With r2SCAN meta-GGA, we obtain for Sr2TiSnO6 in Fm-3m a number of 2p electrons per oxygen atom in filled states of 5.1 and an occupied O 2p band center relative to the valence band maximum of -2.10 eV.
With r2SCAN meta-GGA, we obtain for Cs6K7 in P63/mmc a number of 5p electrons per cesium atom in filled states of 6.0, an occupied Cs 5p band centre relative to E_F of -11.17 eV, a number of 3p electrons per potassium atom in filled states of 6.0 and an occupied K 3p band centre relative to E_F of -16.38 eV.